Computed values

formula; symmetry; theory; remark; total spin moment per formula unit [μB]
I3Ir2La4; P-3m1; r²SCAN+rVV10; -; 0.00
Ge3Ni12Se2; I-4m2; r²SCAN+rVV10; -; 0.00
Al2NdNi; Cmcm; PBEsol; other calculations of this phase find no net moment; 3.64
Ba2HfOS3; C2/m; r2SCAN; -; 0.00
CoCuNi; P3m1; r2SCAN; other calculations of this phase find no net moment; 2.44
D019 Fe3Ga; P63/mmc; PW91; -; 6.28
BiCa2O6Os; R-3; PBEsol+SOC; another spin order may be lower; 2.35
NbO5V; Cmcm; r²SCAN+rVV10; -; 0.00
Ni2RhSn; P4/mmm; LDA; doubtful: the smearing may have much effect on the result; 0.00
CuO; Cccm; r2SCAN; -; 0.00
NaZn3AlS5; Pmn21; r²SCAN+rVV10; -; 0.00
MnPd3Ni12; P4/mmm; LDA; another spin order may be lower; 11.77